r²SCAN gives CaLaNiCu in Amm2, No. 38 an electronic density of states at the Fermi level N(EF) of 0.77 per eV per atom.
r²SCAN gives the (212) Co13Ir2 surface in P-1, No. 2 (Co13Ir2 termination above Co13Ir2) a sphere-integrated magnetic moment of the topmost cobalt atoms of 2.05 Bohr magnetons and a sphere-integrated magnetic moment of the topmost iridium atoms of 0.77 Bohr magnetons.
r2SCAN+U gives K2NiF4-type Rb2NiF4 an E_above_hull of 0.0 meV per atom and a density ρ of 4.43 g/cm3.
HSE predicts that CsZnTiOF5 in Imma, No. 74 has a calculated minimum direct band gap of 4.99 eV, a bandgap calculated with spin–orbit coupling (SOC) of 4.98 eV, a density ρ of 4.20 g/cm3 and a ΔE vs. competing phases of 22 meV per atom.
r2SCAN + spin-orbit coupling predicts that NaCl-type KI has a VB split-off energy of 1.01 eV, a valence-band spin splitting of 0.00 meV, a coefficient α of the SOC-induced valence-band spin splitting of 0.00 eV Å, a SOC-induced conduction-band spin splitting of 0.00 meV and a spin-splitting strength α in the conduction band of 0.00 eV Å.
r²SCAN predicts that Mg2SnO4 in Pbam, No. 55 (at a temperature of 600 K) has a lattice thermal conductivity along the a axis within a single 100 nm grain of 3.5 W m⁻¹ K⁻¹, a grain-interior phonon thermal conductivity parallel to b at 100 nm grain size of 3.1 W m⁻¹ K⁻¹ and an intragrain lattice thermal conductivity along c for a grain size of 100 nm of 5.7 W m⁻¹ K⁻¹.
PET-OMAD-S (machine-learned potential) gives BeCd4S5 in I-4m2, No. 119 a Hill-averaged shear modulus GH of 21.60 GPa, an E_Hill of 58.34 GPa, a stiffness matrix element C11 of 96.02 GPa, a stiffness matrix element C12 of 36.79 GPa, a stiffness matrix element C13 of 57.62 GPa and a stiffness matrix element C33 of 92.01 GPa.
r²SCAN gives CaAu2Zn4 in P42/mnm, No. 136 a V/N of 17.8 Å³/atom.
r²SCAN gives SrMg2Sn4 in C2/c, No. 15 a V/N of 27.5 Å³/atom.
r2SCAN+rVV10 predicts that Ba(OH)Br·2H2O in P4/nmm, No. 129 has a second-order elastic constant C11 of 71.1 GPa, a second-order elastic constant C12 of 19.1 GPa, a second-order elastic constant C13 of 17.0 GPa, a second-order elastic constant C33 of 39.4 GPa, a second-order elastic constant C44 of 7.6 GPa and a second-order elastic constant C66 of 22.0 GPa.
r2SCAN+rVV10 predicts that PbSb2Te4 in R-3m, No. 166 has an average frequency weighted by the Pb partial VDOS of 58 cm^-1, an average frequency weighted by the Sb partial VDOS of 86 cm^-1 and an average frequency weighted by the Te partial VDOS of 89 cm^-1.
r2SCAN+rVV10 gives C13H10Ag3As2NO5 in P-1 an effective mass of electrons in the layer plane of 1.5 m₀, a DOS effective mass md* of the conduction band of 1.8 m₀, a CB effective density of states at 300 K of 6.1e+19 per cm³, a ΔE to next CB of 0.19 eV, a mh of 5.8 m₀ and a hole eff. mass (in-plane) of 3.9 m₀.